Simulation summary

| compound | space group | method | remark | result |
|---|---|---|---|---|
| Sr2Al9 | #167 | r²SCAN | - | net moment 0.00 μB/formula unit |
| TiTa6Nb2 | #164 | r²SCAN | - | magnetic moment per formula unit 0.00 μB |
| PtAl2Se4 | #164 | rev-vdW-DF2 | - | total magnetic moment 0.00 μB/formula unit |
| Li3AgNb8O22 | #1 | r2SCANh | - | magnetic moment per formula unit 0.00 μB |
| NaMnVO5 | Pmn21 | PBE+U | another spin order may be lower | net moment 3.00 μB/formula unit |
| Ba2NiCdC6 | #225 | PBEsol | doubtful; another spin order may be lower | magnetic moment per formula unit 2.69 μB |
| CoFeNi2 | #99 | PBE | another spin order may be lower | magnetic moment 5.49 μB per formula unit |
| AuScS2 | R-3m | r2SCAN+rVV10 | - | net moment per formula unit 0.00 μB |